First-principles data

| formula | space group | method | result |
|---|---|---|---|
| Ir₂Se₂Te₂Zn | I4₁md | r²SCAN | cell volume V (Z = 4) 644.6 Å³; volume per atom 23.02 Å³ |
| C₁₂H₂₀N₂O₅ | P1̄ | r²SCAN+rVV10 | cell volume V (Z = 2) 609.2 Å³ |
| WC-type molybdenum mononitride | - | HSE06 | cell volume V 19.69 Å³; number of formula units Z 1 |
| AsGa₂InSb₂ | Imm2 | vdW-DF-C09 | cell volume V 350.3 Å³; number of formula units Z 2 |
| indium gallium arsenide InGaAs₂ | P3m1 | PBE | cell volume V 320.7 Å³; number of formula units Z 3 |
| NbS₄Si | C2/m | r²SCAN | cell volume V (48 atoms) 952.3 Å³ |
| delta-AuSn | P6₃/mmc | PBEsol | cell volume V 90.22 Å³; number of atoms in the cell 4 |
| nickel zinc silicide NiZnSi | P4₂/mmc | SCAN | cell volume V (Z = 2) 81.73 Å³ |
| lithium manganese zinc phosphide Li₂MnZnP₂ | P4/nmm | r²SCAN+rVV10 | cell volume V 192.8 Å³; number of atoms in the cell 12; volume per atom 16.07 Å³ |
| cubic niobium monocarbide | - | HISS | cell volume V (Z = 4) 87.52 Å³ |
| tungsten cobalt boride WCoB | P6̄2m | r²SCAN+rVV10 | cell volume V (9 atoms) 91.26 Å³ |
| MgHg2Sn2Se5 | R3m | HSE06 | cell volume V (hexagonal axes, Z = 3) 730.8 Å³ |
| Mg2GaSbN4 | Pc | HSE06 | cell volume V 205.1 Å³; number of atoms in the cell 16 |
| L12-ordered Au₃Cu | - | HSE06 | cell volume V 65.18 Å³; number of formula units Z 1 |
| HgLi₂Se₂SiTe₂ | Fmm2 | PET-MAD-S 1.6 (machine-learned potential) | cell volume V (Z = 4) 873.3 Å³ |
| calcium rhodium oxide CaRh₂O₄ | Pnma | r²SCAN | cell volume V (28 atoms) 303.2 Å³ |
| In₃P₃S₃Tl₂ | Pm | PET-OMat-S (machine-learned potential) | cell volume V 313.5 Å³; number of formula units Z 1; volume per atom 28.50 Å³ |
| Ir3Ge | I4/mcm | r²SCAN | cell volume V 228.3 Å³; number of atoms in the cell 16 |
| WSeTe | P-3m1 | PBE+D3(BJ) | cell volume V 131.3 Å³; number of formula units Z 2; volume per atom 21.88 Å³ |
| ScMo2O6 | P42/mnm | r²SCAN | cell volume V 207.0 Å³; number of formula units Z 2; volume per atom 11.50 Å³ |
| CLu₃S₃Sc | Amm2 | PBEsol | cell volume V (16 atoms) 279.3 Å³; volume per atom 17.46 Å³ |
| demicheleite-(I) (BiSI) | Pnma | r²SCAN+D3 | cell volume V 372.7 Å³; number of atoms in the cell 12 |
| PdBr₂ (palladium bromide) | P2₁/c | r²SCAN | cell volume V (12 atoms) 335.9 Å³ |
| TiTaNb2Ni8 | R3m | PET-OMat-S (machine-learned potential) | cell volume V (hexagonal axes, 36 atoms) 462.6 Å³ |